Calculated properties

La3NiGa3Ge2 (P-62m)
functional: r2SCAN meta-GGA
ρλ figure of merit along the worst transport axis: 25.5 ×10⁻¹⁶ Ω m²

Cu5 Sn1 Y12 (Immm, No. 71)
functional: r2SCAN meta-GGA
ρλ figure of merit along the worst transport axis: 53.7 ×10⁻¹⁶ Ω m²
spin polarization of the current: 22 %